Q: What does DFT (r2SCAN) give for K3Pb2F11 (I4/mmm, #139)?
A: The net magnetic moment is 0.00 μB per formula unit.

Q: What does DFT (r2SCAN) give for Ti8Nb2Al2Sn3 (P-6m2, #187) (remark: the magnetic order is undecided)?
A: The net magnetic moment is 0.43 μB/formula unit.

Q: What does DFT (LDA) give for MnFe3 (P6_3/mmc, #194)?
A: The net magnetic moment is 11.10 μB per formula unit.

Task: estimate the DFT (r2SCAN) result for HfZr2Fe3 (P4/mmm, #123).
Answer: total spin moment per formula unit 0.00 μB

Q: What does DFT (r2SCAN) give for Sc2SiI (P63/mmc)?
A: The net magnetic moment is 0.00 μB per formula unit.

Task: estimate the r²SCAN+rVV10 result for La2Ir2I (R-3m).
Answer: magnetic moment 0.00 μB per formula unit

Q: What does DFT (r2SCAN) give for Li2B4O7 (Imm2)?
A: The magnetic moment is 0.00 μB/formula unit.

Task: estimate the DFT (r2SCAN) result for La3HfBi5 (P63/mcm).
Answer: total magnetization per formula unit 0.00 Bohr magnetons

Task: estimate the DFT (r2SCAN) result for Ga2Si (P63/mmc).
Answer: total spin moment 0.00 μB/formula unit

Q: What does DFT-PBEsol give for B2Po2O7 (C2/m, #12)?
A: The net moment per formula unit is 0.00 μB.

Q: What does PBEsol+SOC give for AgErS2 (R-3m, #166) (remark: another spin order may be lower)?
A: The total magnetic moment per formula unit is 2.73 μB.

Q: What does hybrid DFT (HSE06) give for Li6Nb2O7 (C2/c)?
A: The net magnetic moment is 0.00 μB per formula unit.

Q: What does DFT-PBE give for LuMn6Ge6 (P6/mmm, #191)?
A: The total spin moment per formula unit is 0.00 μB.

Task: estimate the DFT (r2SCAN) result for GdOCl (R-3m, #166).
Answer: total spin moment per formula unit 0.00 μB

Task: estimate the DFT (r2SCAN) result for MgTi4Se8 (R-3m).
Answer: total magnetization per formula unit 1.80 Bohr magnetons

Task: estimate the DFT-PBEsol result for Pu2InGa (P4/mmm, #123).
Answer: net magnetic moment 0.00 μB/formula unit

Task: estimate the DFT-PBE result for FeCoB2 (Pmc21) (remark: other calculations of this phase find no net moment).
Answer: magnetic moment per formula unit 1.09 μB

Task: estimate the PBE+D3(BJ) result for VPtSe4 (C2/m, #12) (remark: another spin order may be lower).
Answer: total magnetic moment 1.22 μB/formula unit

Q: What does DFT (LDA) give for Rb2FeRuO6 (R3m, #160) (remark: another spin order may be lower)?
A: The total moment μ_tot is 1.15 μB per formula unit.

Q: What does DFT (r2SCAN) give for AuReO4 (I4_1/a, #88)?
A: The net moment is 0.00 μB/formula unit.

Q: What does r²SCAN+U give for Ba3Mo2O7 (I4/mmm, #139) (remark: the magnetic order is undecided)?
A: The magnetic moment is 0.00 μB per formula unit.

Task: estimate the DFT (r2SCAN) result for KSr3RuO6 (R-3c, #167).
Answer: total spin moment 0.00 μB/formula unit

Q: What does DFT (r2SCAN) give for La5Sn4 (Pnma, #62) (remark: the magnetic order is undecided)?
A: The magnetic moment is 0.81 μB per formula unit.

Task: estimate the HSEsol result for Ba2TaIrSe6 (P-3m1, #164).
Answer: magnetic moment per formula unit 0.00 μB